Mg₂Au/silicon(111) stack
functional: DFT (r2SCAN)
γ_int: 0.78 J m⁻²

YZn₁₂/aluminum phosphide (001) stack
functional: DFT (r2SCAN)
γ_int: 0.76 J m⁻²